Simulation summary

Sr3CaSn12 (P4/mmm) was studied in DFT (r2SCAN) (remark: metallic, and in good metals electrons carry most of the heat), where its bulk-to-shear modulus ratio equals 1.72, its longitudinal speed of sound equals 3.58 km s⁻¹, its transverse acoustic velocity equals 2.05 km s⁻¹, its mean sound velocity v_m equals 2.27 km s⁻¹, its Debye temp. equals 223 K and its theoretical minimum κ_L equals 0.46 W/(m·K). Within DFT (r2SCAN), AlB2-type TiU2 is found to have a magnetic moment per atom of 0.0 μB per atom. BaCuScSe3 (P21/m) was studied in DFT (PBEsol), where its calculated min. direct gap equals 0.338 eV. Ti3Pt2Zn (Pmma) was studied in DFT (r2SCAN), where its ρ_calc equals 10.79 g cm⁻³, its energy relative to competing phases equals 42 meV per atom, its cohesive energy E_c equals 5.24 eV per atom and its density of states at the Fermi energy equals 0.40 per eV per atom.